Calculated properties

LaY5Rh6 (space group Immm, #71) by DFT (r2SCAN) → states at the Fermi level 0.51 per eV per atom
KNiAl2(PO4)3·2H2O (space group C2/c, #15) by r2SCAN+U → elastic constant (C46) 2.4 GPa
Ta2CrIr (space group P4/mmm, #123) by optB88-vdW (remark: without LO-TO splitting) → highest zone-center phonon frequency 268 cm-1
chalcopyrite ZnSnAs2 (space group I-42d), holes by r2SCAN+SOC (remark: The undoped crystal's own electrons and holes change the coefficient by 10 μV/K or more up to 10¹⁸ per cm³ at 600 K and up to 10¹⁹ at 900 K, and the second set's often at heavier doping and lower temperature too. Those values, of which some even have their sign reversed, hang on the gap, and on giving electrons and holes the same relaxation time. r2SCAN usually makes a gap too narrow. HSE06 gives these bands a gap of 0.71 eV) → highest power factor over relaxation time (with a coefficient of at least 100 microvolt per K, 300 K) 6.1 ×10¹⁰ W/(m K² s), highest power factor over relaxation time (with a coefficient of at least 100 microvolt per K, 600 K) 28 ×10¹⁰ W/(m K² s)
Y2O3 (space group R-3c) by DFT (r2SCAN) → distance to the next valence band 0.00 eV
Ba3Rh4Si16 (space group I4/mmm, #139) by DFT (r2SCAN) → states at the Fermi level 0.43 per eV per atom
Ba3YMg4 (space group P4/mmm, #123) by DFT (r2SCAN) → field gradient Vzz (Y) 6.04 ×10²¹ V/m², field gradient's asymmetry (Y) 0.00
CsBeF3 (space group Pnma), holes by r2SCAN+SOC (remark: The holes are so heavy that they may hop rather than move in bands, which the calculation assumes) → Seebeck coefficient at 300 K (doping 1e+18 per cm³) 791 μV/K, Seebeck coefficient at 300 K (doping 1e+19 per cm³) 593 μV/K, Seebeck coefficient at 300 K (doping 1e+20 per cm³) 394 μV/K, Seebeck coefficient at 300 K (doping 1e+21 per cm³) 196 μV/K
K2AsP2 (space group Fmmm) by r2SCAN+rVV10 → mean electron effective mass 0.98 m_e
Ga3AlN2P2 (space group Cm), +1.5% uniaxial strain along [010], other dimensions held by DFT (r2SCAN) → lowest optical phonon at the zone centre (negative if imaginary) 89.70 cm⁻¹
willemite-II Si3N4 (space group I-43d), +1.5% biaxial strain in the (001) plane, other dimensions held by DFT-PBEsol → lowest optical phonon at the zone centre (negative if imaginary) 272.1 cm⁻¹, mean electronic relative permittivity 4.794, long-wavelength refractive index (mean over directions) 2.189, birefringence (extraordinary less ordinary index) -0.006; vs observed: unstrained Si3N4 (amorphous): electronic permittivity 4.2, refractive index 2.05
Ti6Ga2O (311) (space group Fm-3m, #225) by DFT (r2SCAN) → surface energy 2.21 J/m2
Rb2FeCl2F2 (space group C2/m, #12) by r2SCAN+U → Curie Weiss temperature 14 K
NaAuBr4·2H2O (space group Pnma) by r2SCAN+rVV10 → electron mass within layers 1.1 m_e, electron density of states mass 1.7 m_e, effective density of conduction states at 300 K 5.4e+19 per cm³, distance to the next conduction band 0.00 eV, hole mass 4.0 m_e, hole mass within layers 2.7 m_e
baddeleyite-type hafnium(IV) oxide, S_O–S_O center by DFT (r2SCAN) (remark: S_O–S_O(+6) may not be converged; the host may rearrange around S_O–S_O(+6); a level of S_O–S_O may be missing) → transition level above valence band (+6/+4) 0.49 eV
CCPSe (CuCrP2Se6) (space group C2, #5) by DFT (r2SCAN) → barrier to sliding 0.62 meV/Å², barrier to sliding, at the harder gap if there are two 0.62 meV/Å²
MnGeTeO6 (space group P312) by r2SCAN+U+rVV10 → calculated band gap 2.29 eV
La6AuSn2 (space group P-62m) by DFT (r2SCAN) → states at the Fermi level 0.73 per eV per atom
Hf3RhIrCuAl3 (space group P-6) by DFT (r2SCAN) → mean Bader basin volume (Hf) 13.7 Å³, mean Bader basin volume (Rh) 25.1 Å³, mean Bader basin volume (Ir) 28.4 Å³, mean Bader basin volume (Cu) 23.8 Å³, mean Bader basin volume (Al) 10.4 Å³
YScAu2 (space group P4/mmm, #123) by DFT (r2SCAN) → resistivity times mean free path along worst axis 17.3 ×10⁻¹⁶ Ω m²
Li2HgSiTe4 (space group I-42m, #121) by r2SCAN+rVV10 → distance to the next valence band 0.00 eV
Sr6MgRu2O12 (space group C2/m, #12) by DFT (r2SCAN) → net magnetic moment 0.00 μB/atom
Ir3Sb/amorphous hafnium oxide by DFT (r2SCAN) (remark: a learned potential made the glass) → work function of the parted electrode 4.526 eV, unrelaxed work of separation 0.281 J/m²
Ni3C (space group R-3c) by DFT-PBEsol → calculated band gap 0.00 eV